Computed values

rhombohedral CuInO3 (space group R3m), (11-20) surface, t_film = 8.5 Å / PBEsol (remark: doubtful: the cells may differ in a second way, such as a distortion that only some of them made, so their differences needn't come from the stated change) / surface electron affinity: 5.74 eV
monoclinic SrMgB2O5 (space group P21/c), (100) surface, terminated by O over O and MgB, from the bulk band edges / r2SCAN / surface electron affinity: 0.97 eV